- ZrGe2O6 [P-31m]: r²SCAN unit-cell parameter a 4.879 Å, cell parameter along the c axis 4.580 Å, density 5.848 g cm⁻³, mean distance to the closest neighbouring atom 1.918 Å
- RaSr2As2 [P-3m1]: r²SCAN + spin-orbit coupling spin-splitting energy ΔE (VB) 0.00 meV, valence-band spin-splitting coefficient α 0.00 eV Å, conduction-band spin splitting 0.00 meV, spin-splitting parameter α of the conduction band 0.00 eV Å
- BiGa2O2(AsO4) [C2/c], holes: r²SCAN + spin-orbit coupling (S²σ/τ)_max at T = 300 K 9.7 ×10¹⁰ W/(m K² s), (S²σ/τ)_max at T = 600 K 17 ×10¹⁰ W/(m K² s), (S²σ/τ)_max at T = 900 K 21 ×10¹⁰ W/(m K² s)
- CuLaSi [Immm]: r²SCAN magnitude of e²qQ/h at the Cu site 49.1 MHz, frequency of the uppermost Cu NQR line 24.6 MHz, EFG Vzz (Si) 2.16 ×10²¹ V/m², Si-site field-gradient asymmetry parameter 0.00
- NbW3S6Se2 [Imm2]: HSE06+D3(BJ) (remark: doubtful) average DOS within approximately ±0.4 eV of the Fermi level 0.191 states/eV per atom
- P63/mmc Zr(10-10) on Pbcn CaNb2O6(110): r²SCAN+rVV10 (remark: this method failed a lab check: work of separation) ideal work of separation (W_sep) 2.42 J/m^2
- Ni3MnMg2 [P63/mmc]: r²SCAN (remark: metallic, and in good metals electrons carry most of the heat) K/μ 1.90, longitudinal acoustic velocity 5.92 km s⁻¹, transverse acoustic velocity 3.29 km s⁻¹, mean sound speed 3.66 km s⁻¹, Debye temperature θD 458 K, minimum lattice contribution to the thermal conductivity 1.2 W/(m·K)
- CdCeNa2O4 [P2/m]: r²SCAN EFG Vzz (Ce) 14.8 ×10²¹ V/m², Ce-site field-gradient asymmetry parameter 0.14, EFG Vzz (Cd) 4.29 ×10²¹ V/m², Cd-site field-gradient asymmetry parameter 0.44